DFT results

Q: What does r²SCAN give for Fe2AsP [Pmc21, no. 26]?
A: The magnetic moment per formula unit is 0.00 μB.

Task: estimate the r²SCAN result for Sr6Mg13Sb13 [P-3, no. 147].
Answer: magnetic moment per formula unit 0.00 μB

Task: estimate the GGA-PBEsol result for Co2FeIn [Immm, no. 71] (remark: another spin order may be lower).
Answer: magnetic moment per formula unit 5.10 μB

Task: estimate the r²SCAN result for Th2CBr [P63/mmc, no. 194].
Answer: magnetic moment per formula unit 0.00 μB